Computed values

Q: What does r2SCAN+rVV10 give for NaEu₂InSe₄ (No. 65)?
A: The unit-cell volume is 426.7 Å³ and the number of formula units Z is 2.

Q: What does r2SCAN+rVV10 give for WMo₂Se₄Te₂ (No. 156)?
A: The unit-cell volume is 206.6 Å³ and the number of atoms in the cell is 9.

Q: What does r2SCAN+U give for Mn₃(P₂O₇)₂ (No. 2)?
A: The unit-cell volume (Z = 1) is 274.5 Å³ and the volume per atom is 13.07 Å³.

Task: estimate the SCAN result for PbAl₂ZrO₆ (No. 123).
Answer: unit-cell volume (Z = 1) 101.3 Å³